Calculated properties

r2SCAN+U+rVV10 predicts that CsVF4 in P4/mmm has a conventional cell volume of 99.90 Å³, a number of formula units Z of 1 and a volume per atom of 16.65 Å³.

r2SCAN+U gives CrCu23O24 in P-1, No. 2 a conventional cell volume of 520.8 Å³, a number of formula units Z of 1 and a volume per atom of 10.85 Å³.

DFT-PBEsol predicts that CdMgSe2 in Cm has a conventional cell volume of 217.6 Å³ and a number of formula units Z of 2.

PET-OMAD-S (machine-learned potential) gives Si3Ge3N8 in Pm a conventional cell volume of 159.5 Å³, a number of formula units Z of 1 and a volume per atom of 11.39 Å³.

DFT (r2SCAN) predicts that thallium hexafluoroarsenate in R-3, No. 148 has a conventional cell volume (hexagonal axes, Z = 3) of 357.8 Å³ and a volume per atom of 14.91 Å³.

DFT-PBEsol gives Ag5ScSr in I-4m2, No. 119 a conventional cell volume (Z = 2) of 286.1 Å³ and a volume per atom of 20.44 Å³.

r2SCAN+D3(BJ) gives BaRa3F8 in Pm-3m a conventional cell volume (Z = 1) of 252.8 Å³.

rev-vdW-DF2 gives Gd5Si3 in P63/mcm, No. 193 a conventional cell volume (Z = 2) of 400.8 Å³.

DFT (r2SCAN) gives PdCoAs in P4/nmm, No. 129 a conventional cell volume (6 atoms) of 82.20 Å³ and a volume per atom of 13.70 Å³.

DFT (r2SCAN) gives TbRbSe4 in P4/nbm, No. 125 a conventional cell volume of 340.7 Å³, a number of formula units Z of 2 and a volume per atom of 28.39 Å³.

DFT (LDA) predicts that CuW2 in P-3m1, No. 164 has a conventional cell volume of 42.67 Å³ and a number of atoms in the cell of 3.

DFT (r2SCAN) predicts that Pt2SrO6 in P-31m, No. 162 has a conventional cell volume of 127.3 Å³ and a number of formula units Z of 1.

DFT (r2SCAN) predicts that huntite-type gadolinium gallium borate has a conventional cell volume (hexagonal axes) of 579.6 Å³ and a number of formula units Z of 3.

DFT-PBEsol predicts that AlGa3InN5 in R3m, No. 160 has a conventional cell volume (hexagonal axes, 30 atoms) of 359.3 Å³.

DFT (r2SCAN) predicts that AuBa2S2Cl in C2/m, No. 12 (remark: doubtful: the cells may differ in a second way, such as a distortion that only some of them made, so their differences needn't come from the stated change) has a conventional cell volume of 401.1 Å³ and a number of formula units Z of 2.

r2SCAN+rVV10 predicts that barium thiosilicate in Pnma, No. 62 has a conventional cell volume (28 atoms) of 725.8 Å³.

DFT (r2SCAN) predicts that CdPd2Zr in Fm-3m, No. 225 has a conventional cell volume of 282.3 Å³ and a number of formula units Z of 4.

PET-OMat-S (machine-learned potential) predicts that magnesium plumbide in Fm-3m, No. 225 has a conventional cell volume (12 atoms) of 330.2 Å³.

DFT-PBEsol predicts that Ti2LaKO6 in Amm2, No. 38 has a conventional cell volume (Z = 2) of 235.6 Å³.

r2SCAN+rVV10 predicts that Sb2SeS2 in P21, No. 4 has a conventional cell volume of 286.0 Å³ and a number of atoms in the cell of 10.

HSE06+D3(BJ) predicts that ytterbium oxybromide in P4/nmm, No. 129 has a conventional cell volume (6 atoms) of 110.6 Å³.

DFT-PBEsol predicts that SnHgCu2S3Te in Cm, No. 8 has a conventional cell volume of 364.5 Å³, a number of atoms in the cell of 16 and a volume per atom of 22.78 Å³.

r2SCAN+rVV10 gives AgHoRaS3 in C2/m, No. 12 a conventional cell volume (24 atoms) of 601.0 Å³.

MACE-MPA-0 (machine-learned potential) predicts that bismuth oxyselenide in I4/mmm, No. 139 has a conventional cell volume (10 atoms) of 190.6 Å³.